Simulation summary

| formula | space group | theory | result |
|---|---|---|---|
| La2CuSbS5 | Ima2, #46 | DFT-r2SCAN | unit cell volume (Z = 4) 779.6 Å³ |
| Co4HfNbSi4 | Cmmm | DFT-r2SCAN | unit cell volume (20 atoms) 258.2 Å³ |
| Ta3Ni4 | I4/mmm, #139 | DFT-r2SCAN | unit cell volume (14 atoms) 191.4 Å³ |
| CuZn | R-3m, #166 | MACE-MPA-0 (machine-learned potential) | unit cell volume (hexagonal axes, Z = 3) 78.56 Å³; volume per atom 13.09 Å³ |
| Pm3OSF5 | Pm, #6 | DFT-r2SCAN | unit cell volume (Z = 2) 305.0 Å³; volume per atom 15.25 Å³ |
| SnSiO4 | C2, #5 | MACE-MPA-0 (machine-learned potential) | unit cell volume 450.1 Å³; number of atoms in the cell 24 |
| YZr2Nb4Ge2Si2 | Immm | DFT-r2SCAN | unit cell volume 418.7 Å³; number of formula units Z 2 |
| Ti7Cr6 | R-3m, #166 | DFT-r2SCAN | unit cell volume (hexagonal axes) 555.0 Å³; number of atoms in the cell 39; volume per atom 14.23 Å³ |